Calculated properties

AuSnSb in F-43m | optPBE-vdW | volume of the conventional unit cell (Z = 4) 326.8 Å³
TaWNb4 in Cmmm | hybrid DFT (HSE06) | volume of the unit cell 209.7 Å³ | number of atoms in the cell 12
C<sub>3</sub>Nb<sub>3</sub>Sb in P4mm | DFT (r2SCAN) | unit cell volume (Z = 1) 93.80 Å³
N<sub>2</sub>Zr<sub>3</sub> in R-3c | DFT (r2SCAN) | unit cell volume (hexagonal axes, 30 atoms) 434.3 Å³
FeO<sub>4</sub>V in Pc | r²SCAN+U | conventional cell volume (12 atoms) 125.6 Å³ | volume per atom 10.47 Å³
stannite Cu<sub>2</sub>GeHgS<sub>4</sub> | AM05 | unit cell volume 319.2 Å³ | number of formula units Z 2
Ge<sub>2</sub>NbTaZr<sub>2</sub> in Immm | r²SCAN+SOC | conventional cell volume 223.5 Å³ | number of atoms in the cell 12
Ca2GeO4 in Pnma | r²SCAN+U | cell volume 404.3 Å³ | number of formula units Z 4
Cu<sub>2</sub>NiW in Pmmm | PET-OMat-S (machine-learned potential) | conventional cell volume (4 atoms) 50.74 Å³
MgHgZn3Te5 in R3m | DFT-LDA | conventional cell volume (hexagonal axes) 890.6 Å³ | number of formula units Z 3
Co<sub>3</sub>Fe<sub>11</sub>Ir<sub>2</sub> in P4/mmm | DFT (r2SCAN) | unit cell volume (Z = 1) 193.6 Å³
CoPd<sub>3</sub> in P6<sub>3</sub>/mmc | SevenNet-0 (machine-learned potential) | volume of the unit cell 116.7 Å³ | number of formula units Z 2
Fe<sub>5</sub>O<sub>6</sub> in P-1 | r²SCAN+U | conventional cell volume (Z = 1) 117.9 Å³ | volume per atom 10.72 Å³
Cd<sub>2</sub>S<sub>5</sub>Zn<sub>3</sub> in R3m | SevenNet-l3i5+D3(BJ) (machine-learned potential) | conventional cell volume (hexagonal axes, 30 atoms) 650.8 Å³
AgFeO<sub>8</sub>S<sub>2</sub> in C2/m | DFT (r2SCAN) | cell volume V (24 atoms) 306.0 Å³
PbPd<sub>6</sub>Sc in P4/mmm | DFT (r2SCAN) | unit cell volume (Z = 1) 130.2 Å³ | volume per atom 16.28 Å³